DFT results

Sc2AsTe (R-3m) was studied in LDA, where its conventional cell volume (hexagonal axes) equals 258.3 Å³, its number of formula units Z equals 3 and its volume per atom equals 21.52 Å³. wurtzite indium(III) arsenide (P63mc) was studied in GFN1-xTB (tight binding), where its unit cell volume (Z = 2) equals 112.4 Å³ and its volume per atom equals 28.11 Å³. Hg6SSe2Te3 (P3m1) was studied in r²SCAN, where its conventional cell volume (12 atoms) equals 382.9 Å³ and its volume per atom equals 31.91 Å³. beta-InSe (P63/mmc) was studied in PBEsol+D3(BJ), where its cell volume V (8 atoms) equals 221.0 Å³ and its volume per atom equals 27.62 Å³. Within GFN1-xTB (tight binding), In3P2As (Cm) is found to have a unit cell volume of 649.2 Å³ and a number of formula units Z of 4. MgZn3SSe2Te (Pm) was studied in PET-OMAD-S (machine-learned potential), where its volume of the unit cell (8 atoms) equals 190.7 Å³. Ti2NbTaN4 (Cmmm) was studied in r²SCAN, where its volume of the unit cell equals 162.2 Å³, its number of formula units Z equals 2 and its volume per atom equals 10.14 Å³. PbHgSe2 (R-3m) was studied in r²SCAN, where its unit-cell volume (hexagonal axes, 12 atoms) equals 317.5 Å³ and its volume per atom equals 26.46 Å³. Within PBEsol+D3(BJ), Ca2ZnO3 (P-3m1) is found to have a unit cell volume of 70.96 Å³, a number of formula units Z of 1 and a volume per atom of 11.83 Å³. Within r²SCAN, GdRhBi (P-62m) is found to have a unit cell volume of 203.4 Å³ and a number of formula units Z of 3. CaAuSb (P63/mmc) was studied in r2SCAN+rVV10, where its volume of the unit cell (6 atoms) equals 150.7 Å³. ScIn (Pm-3m) was studied in r²SCAN, where its conventional cell volume (2 atoms) equals 44.58 Å³. Within AM05, SnAl2HfO6 (P4/mmm) is found to have a unit cell volume of 99.74 Å³ and a number of formula units Z of 1. Within r2SCAN+D3(BJ), InSb2S4Cl (C2/m) is found to have a volume of the conventional unit cell (Z = 4) of 774.8 Å³. CdTeO3 (cadmium tellurite) (Pnma) was studied in r2SCAN+rVV10, where its volume of the conventional unit cell (20 atoms) equals 281.0 Å³ and its volume per atom equals 14.05 Å³. Within PET-MAD-S 1.6 (machine-learned potential), MgZn3Bi2S (P4/mmm) is found to have a unit-cell volume (7 atoms) of 178.4 Å³. Within GGA-PBE, MgCd2Zn3O6 (P3m1) is found to have a volume of the unit cell (Z = 1) of 165.8 Å³. Within SevenNet-l3i5 (machine-learned potential), Hf2CSb (P63/mmc) (remark: doubtful: it relaxed to a cell whose proportions differ from the given one's by over 8%) is found to have a conventional cell volume of 140.9 Å³ and a number of atoms in the cell of 8. Ca2Sc2O5 (Cmcm) was studied in r²SCAN, where its unit cell volume (36 atoms) equals 445.0 Å³ and its volume per atom equals 12.36 Å³. Within HISS, MnFe2Al3 (Cmmm) is found to have a unit cell volume of 170.2 Å³ and a number of formula units Z of 2. Within r2SCANh, NiTa2O6 (P321) is found to have a unit cell volume of 293.2 Å³ and a number of formula units Z of 3. Y4Sb2S3 (P-6m2) was studied in GGA-PBEsol, where its cell volume V equals 238.8 Å³ and its number of formula units Z equals 1. LaPtSi (Fdd2) was studied in MACE-MPA-0 (machine-learned potential), where its unit cell volume (24 atoms) equals 542.7 Å³. Pd2B (C2/m) was studied in r2SCAN+rVV10, where its unit-cell volume equals 142.3 Å³ and its number of formula units Z equals 4.